Computed values

[DFT (r2SCAN)] DyVO4 (I4_1/amd, no. 141), at T = 600 K: lattice thermal conductivity = 4.2 W/(m K), isotopically pure lattice thermal conductivity = 4.2 W/(m K), lattice thermal conductivity in 100 nm grains = 3.4 W/(m K), lattice thermal diffusivity = 1.5 mm²/s, isochoric heat capacity = 2.84 MJ/(m³ K), heat capacity weighted anharmonic linewidth percent of frequency = 4.4
[r2SCAN+U] ZnNi3O7 (R-3, no. 148), at T = 600 K: lattice thermal conductivity = 13 W/(m K), isotopically pure lattice thermal conductivity = 14 W/(m K), lattice thermal conductivity in 100 nm grains = 8.2 W/(m K), lattice thermal diffusivity = 3.6 mm²/s, isochoric heat capacity = 3.71 MJ/(m³ K), heat capacity weighted anharmonic linewidth percent of frequency = 1.2
[DFT (r2SCAN)] CuInSeS (Cc, no. 9), at T = 300 K: lattice thermal conductivity (a) = 6.6 W/(m K), lattice thermal conductivity (b) = 6.0 W/(m K), lattice thermal conductivity (c) = 7.2 W/(m K)
[r2SCAN+rVV10] Sc2TeSe2 (Immm, no. 71), at T = 300 K: lattice thermal conductivity = 6.5 W/(m K), isotopically pure lattice thermal conductivity = 6.6 W/(m K), lattice thermal conductivity in 100 nm grains = 4.0 W/(m K), lattice thermal diffusivity = 4.4 mm²/s, isochoric heat capacity = 1.48 MJ/(m³ K), heat capacity weighted anharmonic linewidth percent of frequency = 1.9
[r2SCAN+U] β′-LiNiPO4, at T = 300 K: lattice thermal conductivity = 9.4 W/(m K), isotopically pure lattice thermal conductivity = 9.5 W/(m K), lattice thermal conductivity in 100 nm grains = 6.6 W/(m K), lattice thermal diffusivity = 3.2 mm²/s, isochoric heat capacity = 2.90 MJ/(m³ K), heat capacity weighted anharmonic linewidth percent of frequency = 2.7
[r2SCAN+rVV10] Ca6N2Te3 (R-3c), at 300 K: lattice thermal conductivity = 2.6 W/(m K), isotopically pure lattice thermal conductivity = 2.6 W/(m K), lattice thermal conductivity in 100 nm grains = 1.9 W/(m K), lattice thermal diffusivity = 1.7 mm²/s, isochoric heat capacity = 1.54 MJ/(m³ K), heat capacity weighted anharmonic linewidth percent of frequency = 2.7
[DFT (r2SCAN)] β-K2SO4-type Ba2SiO4, at T = 300 K: lattice thermal conductivity = 1.1 W/(m K), isotopically pure lattice thermal conductivity = 1.1 W/(m K), lattice thermal conductivity in 100 nm grains = 0.99 W/(m K), lattice thermal diffusivity = 0.57 mm²/s, isochoric heat capacity = 1.99 MJ/(m³ K), heat capacity weighted anharmonic linewidth percent of frequency = 5.0
[DFT (r2SCAN)] YCrS3 (Pnma, no. 62), at T = 600 K: lattice thermal conductivity = 1.5 W/(m K), isotopically pure lattice thermal conductivity = 1.5 W/(m K), lattice thermal conductivity in 100 nm grains = 1.4 W/(m K), lattice thermal diffusivity = 0.72 mm²/s, isochoric heat capacity = 2.12 MJ/(m³ K), heat capacity weighted anharmonic linewidth percent of frequency = 3.8